r²SCAN run on monoclinic KLuP2O7 (P2_1/c), at a temperature of 300 K finished: lattice thermal conductivity in 100 nm grains = 0.73 W/(m K), isochoric heat capacity = 1.85 MJ/(m³ K)